Within r2SCAN+rVV10 with the gap of HSE06, with independent particles, Sb4O4BrF3 (P21/m, #11) is found to have an imaginary part of the film's refractive index at 193 nm of 1.18 and a film n at 193 nm of 2.28. Within r2SCAN, with independent particles, WMo (Cmmm, #65) is found to have an imaginary part of the film's refractive index at 193 nm of 3.42, a film n at 193 nm of 1.20 and a film thickness required to reach an optical density of 3 at 193 nm of 31 nm. Sn3WO6 (P-1, #2) was studied in r2SCAN with the gap of HSE06, with independent particles, where its imaginary part of the film's refractive index at 193 nm equals 1.31 and its film n at 193 nm equals 2.14.